orthorhombic ScCoIn2 (space group Cmcm, orthorhombic) by r²SCAN => unit-cell volume 305.3 Å³, number of atoms in the cell 16, volume per atom 19.08 Å³
NaMnO2 (space group Cmmm) by r²SCAN => volume of the conventional unit cell (32 atoms) 337.3 Å³
Na2AlSi3ON5 (space group Pc) by r²SCAN => volume of the unit cell 259.9 Å³, number of atoms in the cell 24, volume per atom 10.83 Å³
NaMg5Cr4Si5O20(AsO4) (space group I-4c2) by r²SCAN+U => unit cell volume (160 atoms) 1603 Å³
Ti8CuAgZn2 (space group I4/mmm) by r²SCAN+D3(BJ) => volume of the unit cell (24 atoms) 378.7 Å³, volume per atom 15.78 Å³
Rb3WO3F3 (space group R3) by GGA-PBEsol => conventional cell volume (hexagonal axes) 567.0 Å³, number of formula units Z 3
rhombohedral SrCdGe2O6 (space group R3, rhombohedral) by r²SCAN => cell volume V (hexagonal axes) 360.6 Å³, number of atoms in the cell 30
orthorhombic TlReOCl5 (space group Ama2, orthorhombic) by r²SCAN+rVV10 => volume of the conventional unit cell 837.8 Å³, number of atoms in the cell 32